Within r2SCAN, Hf₂BSe (R3̄m, #166) is found to have a ρλ along the worst axis of 93.7 ×10⁻¹⁶ Ω m².

V₅MoFe₄ (P4/mmm, #123) was studied in r2SCAN, where its ρλ along the worst axis equals 17.2 ×10⁻¹⁶ Ω m² and its transport spin polarization Pt equals 8 %.

Within r2SCAN, Ba₂Pd₆AlAs (R3̄m, #166) is found to have a ρλ along the worst axis of 495 ×10⁻¹⁶ Ω m².

Within r2SCAN, La₃Ag₄Au₄ (Immm, #71) is found to have a ρλ along the worst axis of 23.1 ×10⁻¹⁶ Ω m².